First-principles data

crystal  symmetry  system  method  result
β-Ga2O3  No. 12  aluminum-for-gallium substitution complexed with a chlorine-for-oxygen substitution (Al_Ga–Cl_O)  r2SCAN meta-GGA  lowest energy found relative to the nearest pair (charge +1, 3.53 Å apart) -0.02 eV; lowest energy found relative to the nearest pair (charge +1, 3.65 Å apart) -0.04 eV; lowest energy found relative to the nearest pair (charge +1, 4.4 Å apart) -0.10 eV
4H-SiC  P63mc  F on C's site next to Sc on Si's site  r2SCAN meta-GGA  lowest energy found relative to the nearest pair (charge +2, 3.61 Å apart) 1.53 eV